First-principles data

[r2SCAN+rVV10] P-421c Pd4Se(100) on P4/nmm SrTiN2(001) (remark: this method failed a lab check: work of separation): work of separation = 1.99 J/m²
[DFT (r2SCAN)] AuGa2 on GaAs(001): interface energy = 0.69 J/m²
[DFT (r2SCAN)] MnWO₄ (P2/c, #13): density = 7.35 g/cm³, energy above competing phases = -89 meV/atom, cohesive energy = 6.06 eV/atom; vs expt.: density = 7.228 g/cm³ (huebnerite (wolframite type), 298 K, X-ray density, X-ray diffraction)
[DFT (r2SCAN)] wurtzite-derived ZnSiN₂, +5.4% shear strain between [001] and [100]: lowest optical phonon at the zone centre (negative if imaginary) = 144.2 cm⁻¹, mean electronic relative permittivity = 4.810, long-wavelength refractive index (mean over directions) = 2.193; vs expt.: ZnSiN2 (Pna21): refractive index = 2.205 (film, at 676.4 nm, along c, TE max guided mode, assumed to be n_z)